Calculations on Ti(SeO3)2 [P21/c] with r2SCAN yield a vibrational contribution to the free energy at 50 K of 69 meV/atom, a vibrational contribution to the free energy at 100 K of 67 meV/atom, a vibrational contribution to the free energy at 200 K of 56 meV/atom, a vibrational contribution to the free energy at 298 K of 38 meV/atom, a vibrational contribution to the free energy at 600 K of -53 meV/atom and a vibrational contribution to the free energy at 1000 K of -229 meV/atom.